Compound, Symmetry, Theory, Remark, Result
SnPb3STe3, Pmm2, PBEsol, -, unit cell volume 251.7 Å³; number of atoms in the cell 8; volume per atom 31.46 Å³
ZrNbPd2Ga2, Pm, HISS, -, volume of the conventional unit cell 96.40 Å³; number of formula units Z 1
CaVIrGe2, I-4m2, r2SCAN, doubtful, volume of the unit cell 181.4 Å³; number of formula units Z 2; volume per atom 18.14 Å³
Sr2IrNiGa4, Pm, PET-OMat-S (machine-learned potential), -, volume of the unit cell (Z = 1) 169.1 Å³; volume per atom 21.13 Å³
Cu2HgGeTe2Se2, Fmm2, r²SCAN+rVV10, -, cell volume V 815.7 Å³; number of formula units Z 4
Mn5SiB2, I4/mcm, r2SCAN, -, conventional cell volume 324.2 Å³; number of formula units Z 4
CdI2-type magnesium bromide, -, PBEsol+D3, -, conventional cell volume (3 atoms) 77.44 Å³
ScPt2Cd, Fmmm, HISS, -, volume of the unit cell 269.9 Å³; number of atoms in the cell 16
BaFCl, P4/nmm, PBE+SOC, -, unit cell volume 145.5 Å³; number of atoms in the cell 6
AgZn2InTe4, I-42m, HSE06+D3, -, conventional cell volume 477.6 Å³; number of formula units Z 2
Pb4SiGe5, Cm, r²SCAN+SOC, -, conventional cell volume 581.4 Å³; number of formula units Z 2; volume per atom 29.07 Å³
lithium aluminate, P63mc, r2SCAN, -, unit cell volume 65.04 Å³; number of formula units Z 2
Ti7Fe4Co2, C2/m, PBEsol, -, cell volume V (26 atoms) 340.4 Å³
LaAc3, Pm-3m, r2SCAN, -, conventional cell volume (Z = 1) 175.5 Å³; volume per atom 43.88 Å³
tin selenide, Pnma, HSE06+D3, -, conventional cell volume (Z = 4) 201.7 Å³
Y6AlSn, P4/mmm, optB88-vdW, -, cell volume (8 atoms) 217.6 Å³
Sb8Se3Te, P3m1, PBE, -, unit cell volume 358.5 Å³; number of formula units Z 1
CaNi5, P6/mmm, PET-OMat-S (machine-learned potential), -, unit cell volume 81.86 Å³; number of formula units Z 1; volume per atom 13.64 Å³
Sr2HfS4, Pbam, r²SCAN+rVV10, -, conventional cell volume (Z = 2) 344.8 Å³; volume per atom 24.63 Å³
Lu2HfO4S, Amm2, r2SCAN, -, unit cell volume 440.3 Å³; number of atoms in the cell 32
ZrNiSb, Cmcm, SCAN+rVV10, -, conventional cell volume (12 atoms) 242.8 Å³; volume per atom 20.23 Å³
α-ferric oxide, R-3c, PBE, -, unit cell volume (hexagonal axes) 321.3 Å³; number of atoms in the cell 30
NaLa16Cu15Sb32, I-42m, r2SCAN, -, unit cell volume (Z = 2) 3245 Å³
aluminum monosulfide, C2/m, r²SCAN+D3(BJ), -, volume of the unit cell (24 atoms) 521.8 Å³; volume per atom 21.74 Å³